Calculated properties

* orthorhombic intermetallic Mg5NiPt6 (space group Immm, orthorhombic): r²SCAN shear modulus G 65.7 GPa, Young's modulus 172 GPa, Poisson coefficient 0.31, volumetric mass density 12.5 g/cc, bulk modulus under hydrostatic loading 149 GPa, A^U 1.2
* cubic intermetallic HfRuAl3 (space group Pm-3m, cubic): r²SCAN elastic constant C11 215 GPa, elastic constant C12 119 GPa, elastic constant C44 98.4 GPa
* RbAgZrBr6 (space group P-31c): r2SCAN+rVV10 ΔHf -1.41 eV per atom
* tetragonal intermetallic VPd9Au2 (space group P4/mmm, tetragonal): r2SCAN + spin-orbit coupling mL(Au) with spins along the c direction 0.006 μB, orbital magnetic moment of gold with spins along the a axis 0.006 μB